Computed values

[DFT (r2SCAN)] AlC2Cr3 [P-6m2]: net magnetic moment = 5.60 μB/formula unit
[DFT-PBEsol] Fe3Ge4MnY2 [C222] (remark: another spin order may be lower): magnetic moment per formula unit = 4.99 μB
[r2SCAN+rVV10] eta-CNi3W3: magnetic moment = 0.00 μB per formula unit
[DFT (r2SCAN)] Na3O8ScV2 [P-3m1]: total spin moment per formula unit = 0.00 μB
[DFT (r2SCAN)] CaSc2Si2 [P2/c] (remark: the magnetic order is undecided): magnetic moment = 0.64 μB per formula unit
[DFT (r2SCAN)] As4Cs6LaO16Sc [C2/m]: magnetic moment per formula unit = 0.00 μB
[DFT (r2SCAN)] ScZrN [P4/mmm]: net magnetic moment = 0.00 μB per formula unit
[r2SCAN+rVV10] Ag3P6Pb2Si3 [I-43m]: total spin moment = 0.00 μB/formula unit
[DFT (r2SCAN)] SrYMgTaO6 [P-1]: magnetic moment = 0.00 μB per formula unit
[r2SCAN+rVV10] La2AlGe2 [C2/c]: magnetic moment = 0.67 μB/formula unit
[DFT (r2SCAN)] Li8Pb2Bi [R-3m]: net magnetic moment per formula unit = 0.00 μB
[hybrid DFT (HSE06)] AlO5Ti2 [Cmcm]: magnetic moment = 0.00 μB/formula unit
[DFT (r2SCAN)] mullite-type Al5BO9: total magnetic moment per formula unit = 0.00 μB
[DFT-PBEsol] CoPd [R-3m]: net moment per formula unit = 2.18 μB
[DFT-PBEsol] Ag3Ti2 [P4/nmm] (remark: other calculations of this phase find no net moment): net moment = 0.53 μB per formula unit
[DFT (r2SCAN)] C3Cr2N6 [R-3c]: total spin moment per formula unit = 6.00 μB
[HSE12s] O8Ti3W [Immm] (remark: another spin order may be lower): total magnetic moment per formula unit = 2.00 μB
[r2SCAN+U] CrO6Ra2U [Fm-3m]: magnetic moment = 2.0 μB per formula unit
[DFT (r2SCAN)] Al2MgS4 [I-4]: magnetic moment = 0.00 μB per formula unit
[DFT (r2SCAN)] Ge2La2Y [C2/m]: net magnetic moment = 0.00 μB/formula unit
[DFT-PBEsol] AgErS2 [I4_1md] (remark: other calculations of this phase find no net moment): net magnetic moment per formula unit = 2.72 μB
[DFT (r2SCAN)] B4FeSc [Cmmm]: magnetic moment = 0.00 μB/formula unit
[PBE+U] Ca3FeO9Ta2 [C2] (remark: another spin order may be lower): net magnetic moment = 4.00 μB/formula unit
[DFT (r2SCAN)] B21C2 [C2/m]: total magnetic moment = 0.00 μB per formula unit
[DFT (r2SCAN)] BV3 [Cmcm]: magnetic moment = 0.00 μB per formula unit
[DFT (r2SCAN)] NiSi9 [P-3]: magnetic moment = 0.00 μB per formula unit
[DFT-PBEsol] Mn6SSeTe4 [P3m1] (remark: another spin order may be lower): total magnetic moment per formula unit = 29.36 μB
[DFT-PBEsol] BiRuO3 [R3m]: net magnetic moment = 0.17 μB/formula unit
[r2SCAN+rVV10] BiNbO4 [P2_1/c]: magnetic moment per formula unit = 0.00 μB
[DFT (r2SCAN)] NiCuSn2 [P-3m1]: magnetic moment = 0.00 μB/formula unit
[DFT (r2SCAN)] MgTiN2 [Fdd2]: net magnetic moment = 0.00 μB/formula unit
[DFT-PBE] half-Heusler PdSbY [F-43m]: net magnetic moment per formula unit = 0.00 μB